We ran GGA-PBEsol on Bi₂Se₂Te [No. 71] and found that its Debye temperature derived from elastic moduli is 142.6 K.

When Ga₃InN₄ [No. 160] is calculated with GGA-PBEsol, the Debye temperature derived from elastic moduli is 524.2 K.